Calculated properties

formula & space group & method & result \\
\hline
Zr2Pt4AlSi3 & P-4m2 & DFT (r2SCAN) & mean Bader basin volume (Zr) 14.3 Å³; mean Bader basin volume (Pt) 23.4 Å³; mean Bader basin volume (Al) 5.2 Å³; mean Bader basin volume (Si) 11.9 Å³ \\
orthorhombic Sr$_3$Pt$_3$Al & Cmcm, orthorhombic & DFT (r2SCAN) & mean Bader basin volume (Sr) 19.9 Å³; mean Bader basin volume (Pt) 33.3 Å³; mean Bader basin volume (Al) 13.8 Å³ \\
C15 ZrZn$_2$ & Fd$\bar{3}$m, cubic & DFT (r2SCAN) & mean Bader basin volume (Zr) 16.9 Å³; mean Bader basin volume (Zn) 16.4 Å³ \\
cubic NbVFe$_4$ & F$\bar{4}$3m, cubic & DFT (r2SCAN) & mean Bader basin volume (Nb) 14.7 Å³; mean Bader basin volume (V) 11.4 Å³; mean Bader basin volume (Fe) 13.0 Å³ \\